Calculated properties

We ran r2SCAN+U on Ac3 Fe2 Li1 O9 [P-3m1] and found that its volume magnetization μ0M is 0.51 T and its spin polarisation P(EF) is 100 %.
We ran r2SCAN+U on Co6 F11 O1 [Amm2] and found that its volume magnetization μ0M is 0.056 T.
We ran r²SCAN on Al1 O6 Pt1 Sr2 [R-3m] and found that its volume magnetization μ0M is 0.095 T and its spin polarisation P(EF) is -52 %.
We ran r²SCAN on La6 Ni1 Sn2 [P-62m] and found that its volume magnetization μ0M is 0.081 T and its spin polarisation P(EF) is 82 %.